Simulation summary

Fe$_2$Sr$_2$As$_2$N [C2/m] by r2SCAN → elastic constant (C11) 148 GPa, elastic constant (C12) 24.7 GPa, elastic constant (C13) 35.7 GPa, elastic constant (C22) 125 GPa, elastic constant (C23) 44.1 GPa, elastic constant (C33) 91.4 GPa
(NH$_3$OH)$_2$TiF$_6$·2H$_2$O [P2$_1$/c] by r²SCAN+U+rVV10 → elastic constant (C11) 35.6 GPa, elastic constant (C12) 16.3 GPa, elastic constant (C13) 28.2 GPa, elastic constant (C22) 61.5 GPa, elastic constant (C23) 28.3 GPa, elastic constant (C33) 66.8 GPa
Pd$_6$Sr$_2$P [C2/m] by r2SCAN → elastic constant (C44) 20.4 GPa, elastic constant (C55) 34.6 GPa, elastic constant (C66) 32.6 GPa, elastic constant (C15) 4.3 GPa, elastic constant (C25) -0.5 GPa, elastic constant (C35) 2.9 GPa
Ba2FePtO6 [Fm-3m] by r²SCAN+U → elastic constant (C11) 255 GPa, elastic constant (C12) 116 GPa, elastic constant (C44) 96.3 GPa
CuIr$_2$Mg [C2/m] by r2SCAN → elastic constant (C44) 102 GPa, elastic constant (C55) 85.2 GPa, elastic constant (C66) 50.5 GPa, elastic constant (C15) 23.8 GPa, elastic constant (C25) 29.0 GPa, elastic constant (C35) -41.2 GPa
Ir$_5$Ca$_2$Si$_4$ [Fmmm] by r2SCAN → elastic constant (C11) 335 GPa, elastic constant (C12) 64.0 GPa, elastic constant (C13) 130 GPa, elastic constant (C22) 219 GPa, elastic constant (C23) 115 GPa
FeMg$_7$Si$_4$O$_{16}$ [P$\bar{1}$] by r²SCAN+U → elastic constant (C44) 67.4 GPa, elastic constant (C55) 81.6 GPa, elastic constant (C66) 75.9 GPa, elastic constant (C14) 0.4 GPa, elastic constant (C15) 0.6 GPa, elastic constant (C16) 0.7 GPa
La4MgGa [Pm] by r2SCAN → elastic constant (C11) 45.6 GPa, elastic constant (C12) 27.0 GPa, elastic constant (C13) 24.5 GPa, elastic constant (C22) 62.7 GPa, elastic constant (C23) 25.2 GPa, elastic constant (C33) 59.8 GPa
P$_2$N$_7$H$_{12}$Br [P$\bar{1}$] by r²SCAN+rVV10 → elastic constant (C24) 3.7 GPa, elastic constant (C25) 2.1 GPa, elastic constant (C26) 5.3 GPa, elastic constant (C34) 6.6 GPa, elastic constant (C35) 0.6 GPa, elastic constant (C36) -0.1 GPa
V$_2$O$_5$ [C2/m] by r²SCAN+rVV10 → elastic constant (C46) -0.4 GPa
PtSrAs$_2$ [Cmcm] by r2SCAN → elastic constant (C44) 23.4 GPa, elastic constant (C55) 27.4 GPa, elastic constant (C66) 37.6 GPa
ZnAu$_2$(CN)$_8$·8H$_2$O [P$\bar{1}$] by r²SCAN+rVV10 → elastic constant (C24) 1.9 GPa, elastic constant (C25) -0.8 GPa, elastic constant (C26) 2.2 GPa, elastic constant (C34) 0.2 GPa, elastic constant (C35) 12.8 GPa, elastic constant (C36) 0.2 GPa
In$_9$Pt$_{13}$ [C2/m] by r2SCAN → elastic constant (C44) 54.0 GPa, elastic constant (C55) 29.5 GPa, elastic constant (C66) 38.8 GPa, elastic constant (C15) 6.5 GPa, elastic constant (C25) 7.5 GPa, elastic constant (C35) -10.9 GPa
ZnPd$_4$Sr$_2$Ge$_3$ [P$\bar{4}$m2] by r2SCAN → elastic constant (C11) 137 GPa, elastic constant (C12) 52.6 GPa, elastic constant (C13) 85.3 GPa, elastic constant (C33) 115 GPa, elastic constant (C44) 36.8 GPa, elastic constant (C66) 14.5 GPa
Cd$_2$Ba$_3$Sb$_4$ [C2/m] by r²SCAN+rVV10 → elastic constant (C11) 65.4 GPa, elastic constant (C12) 22.1 GPa, elastic constant (C13) 16.9 GPa, elastic constant (C22) 65.3 GPa, elastic constant (C23) 34.4 GPa, elastic constant (C33) 60.1 GPa
CuHfB [Cmcm] by r2SCAN → elastic constant (C11) 303 GPa, elastic constant (C12) 122 GPa, elastic constant (C13) 122 GPa, elastic constant (C22) 327 GPa, elastic constant (C23) 90.9 GPa, elastic constant (C33) 383 GPa
MgRh5Al6 [Immm] by r2SCAN → elastic constant (C44) 116 GPa, elastic constant (C55) 46.5 GPa, elastic constant (C66) 118 GPa
La3Zn2Si2 [Immm] by r2SCAN → elastic constant (C11) 140 GPa, elastic constant (C12) 34.7 GPa, elastic constant (C13) 37.6 GPa, elastic constant (C22) 110 GPa, elastic constant (C23) 41.6 GPa, elastic constant (C33) 116 GPa
TaYS$_4$ [C2/c] by r²SCAN+rVV10 → elastic constant (C11) 119 GPa, elastic constant (C12) 19.4 GPa, elastic constant (C13) 43.2 GPa, elastic constant (C22) 16.2 GPa, elastic constant (C23) 2.7 GPa, elastic constant (C33) 111 GPa
V2RuSi [Ama2] by r2SCAN → elastic constant (C11) 429 GPa, elastic constant (C12) 156 GPa, elastic constant (C13) 141 GPa, elastic constant (C22) 406 GPa, elastic constant (C23) 179 GPa, elastic constant (C33) 427 GPa
sibirskite (CaBO$_3$H) by r2SCAN → elastic constant (C44) 56.4 GPa, elastic constant (C55) 37.7 GPa, elastic constant (C66) 29.4 GPa, elastic constant (C15) 2.2 GPa, elastic constant (C25) 0.1 GPa, elastic constant (C35) 33.6 GPa
CrPSe$_2$S$_2$ [C2/m] by r²SCAN+rVV10 → elastic constant (C44) 2.0 GPa, elastic constant (C55) 17.8 GPa, elastic constant (C66) 47.1 GPa, elastic constant (C15) 2.5 GPa, elastic constant (C25) 5.4 GPa, elastic constant (C35) -2.6 GPa
MgSr$_2$As$_2$ [Cmc2$_1$] by r²SCAN+rVV10 and r²SCAN → elastic constant (C11) 98.4 GPa, elastic constant (C12) 27.1 GPa, elastic constant (C13) 27.3 GPa, elastic constant (C22) 74.8 GPa, elastic constant (C23) 30.9 GPa, elastic constant (C33) 59.9 GPa
W$_3$V$_2$ [P$\bar{1}$] by r2SCAN → elastic constant (C44) 105 GPa, elastic constant (C55) 100 GPa, elastic constant (C66) 87.6 GPa, elastic constant (C14) 4.6 GPa, elastic constant (C15) -26.6 GPa, elastic constant (C16) -9.1 GPa
C$_{16}$H$_{22}$La$_2$O$_{14}$P$_4$ [P$\bar{1}$] by r²SCAN+rVV10 → elastic constant (C44) 14.4 GPa, elastic constant (C55) 18.4 GPa, elastic constant (C66) 16.2 GPa, elastic constant (C14) 2.6 GPa, elastic constant (C15) -3.9 GPa, elastic constant (C16) -3.6 GPa
ZnPt$_4$Nb$_5$ [P4/mmm] by r2SCAN → elastic constant (C11) 427 GPa, elastic constant (C12) 89.9 GPa, elastic constant (C13) 153 GPa, elastic constant (C33) 373 GPa, elastic constant (C44) 151 GPa, elastic constant (C66) 51.4 GPa
Ba2YTaS6 [Fm-3m] by r²SCAN+rVV10 → elastic constant (C11) 155 GPa, elastic constant (C12) 34.9 GPa, elastic constant (C44) 25.6 GPa
Bi$_4$HfSc$_3$ [Cmmm] by r²SCAN+rVV10 → elastic constant (C44) 27.1 GPa, elastic constant (C55) 72.9 GPa, elastic constant (C66) 27.1 GPa
Al$_2$CuRh$_3$ [P4/mmm] by r2SCAN → elastic constant (C11) 323 GPa, elastic constant (C12) 157 GPa, elastic constant (C13) 161 GPa, elastic constant (C33) 305 GPa, elastic constant (C44) 125 GPa, elastic constant (C66) 124 GPa
La3AsTe2 [C2/m] by r²SCAN+rVV10 → elastic constant (C11) 106 GPa, elastic constant (C12) 33.1 GPa, elastic constant (C13) 49.6 GPa, elastic constant (C22) 106 GPa, elastic constant (C23) 49.7 GPa, elastic constant (C33) 88.9 GPa
SnAg$_2$GeTe$_4$ [Fmm2] by r²SCAN+rVV10 → elastic constant (C44) 12.5 GPa, elastic constant (C66) 9.8 GPa
NiEuGe$_2$ [Cmcm] by r2SCAN → elastic constant (C44) 62.1 GPa, elastic constant (C55) 43.4 GPa, elastic constant (C66) 53.8 GPa